rhombohedral SnZn2Au4Cu (R-3m) | r²SCAN (remark: elastically unstable) | second-order elastic constant C11: 156 GPa | second-order elastic constant C12: 103 GPa | second-order elastic constant C13: 77.9 GPa | second-order elastic constant C33: 85.6 GPa | second-order elastic constant C44: 5.4 GPa | second-order elastic constant C14: -15.5 GPa
triclinic C4H8N10O8 (P-1), +1.6% biaxial strain parallel to (010) | ωB97X | calculated E_g (direct): 8.704 eV
VSe3 (P21/m) | r²SCAN | mean atomic spin moment of vanadium including its induced spin density: 1.05 Bohr magnetons
monoclinic V4YbO8 (P21/c) | r²SCAN+U | 5d orbital population per Yb atom (occupied states): 1.0 | centroid of the occupied Yb 5d PDOS (E_F = 0): -5.17 eV | 4f orbital population per Yb atom (occupied states): 13.3 | centroid of the occupied Yb 4f PDOS (E_F = 0): -1.46 eV | 3d orbital population per V atom (occupied states): 3.1 | centroid of the occupied V 3d PDOS (E_F = 0): -3.03 eV
rhombohedral trimagnesium dinitride (R-3c), hole transport | r²SCAN with spin–orbit coupling | Seebeck coefficient at 300 K and a carrier concentration of 1e+18 cm⁻³: 576 μV K⁻¹ | Seebeck coefficient at 300 K and a carrier concentration of 1e+19 cm⁻³: 380 μV K⁻¹ | Seebeck coefficient at 300 K and a carrier concentration of 1e+20 cm⁻³: 202 μV K⁻¹ | Seebeck coefficient at 300 K and a carrier concentration of 1e+21 cm⁻³: 105 μV K⁻¹
tetragonal Rh2SrGe2 (I4/mmm), isolated Cu solute atom | r²SCAN (remark: it replaces Ge) | E_sol at the solubility limit: 0.15 eV | change in volume on solute incorporation: -1.0 Å³ per solute atom
monoclinic InSbS4 (P2/m), evaluated at temperature T = 300 K | r²SCAN+rVV10 | lattice thermal conductivity along the a axis within a single 100 nm grain: 6.1 W m⁻¹ K⁻¹ | κ_L ∥ b (within one 100 nm grain): 7.2 W m⁻¹ K⁻¹ | c-axis lattice thermal conductivity of a single 100 nm grain: 0.86 W m⁻¹ K⁻¹
tetragonal In6Sr (P4/nbm) | r²SCAN | ħω_p: 3.68 eV | root-mean-square Fermi velocity: 6.16 ×10⁵ m/s | interconnect figure of merit ρλ: 24.5 ×10⁻¹⁶ Ω m² | minimum plasma frequency: 2.97 eV | maximum plasma frequency: 3.99 eV | figure of merit ρλ along the optimal transport axis: 21.4 ×10⁻¹⁶ Ω m²